According to DD-r2SCANH with spin-orbit coupling, LuAuO2 (lutetium gold oxide) (R-3m, rhombohedral) has a difference between the lowest direct and fundamental band gaps (E_dir − Eg) in DD-r2SCANH of 0.00 eV.